Task: estimate the SevenNet-0 (machine-learned potential) result for La2GaAl2Ge (space group P-6m2, no. 187).
Answer: volume of the conventional unit cell (Z = 1) 145.1 Å³ and volume per atom 24.19 Å³

Task: estimate the PBE result for tetragonal SrTiO3 (space group I4/mcm).
Answer: unit cell volume 244.5 Å³ and number of atoms in the cell 20